Calculated properties

| formula | symmetry | method | result |
|---|---|---|---|
| cubic cesium sodium indium fluoride Cs2NaInF6 | Fm-3m | r2SCAN meta-GGA | volume of the conventional unit cell (Z = 4) 701.9 Å³ |
| tetragonal potassium lanthanum copper oxide KLaCu4O8 | I-4m2 | HSE06 hybrid DFT | unit cell volume (Z = 2) 411.0 Å³; volume per atom 14.68 Å³ |
| monoclinic calcium metavanadate | C2/m | PET-OMat-S+D3(BJ) (machine-learned potential) | unit-cell volume 252.8 Å³; number of formula units Z 2; volume per atom 14.04 Å³ |
| trigonal NbTi2Si3C6 | P3m1 | DFT (PBEsol) | conventional cell volume (Z = 1) 141.5 Å³; volume per atom 11.79 Å³ |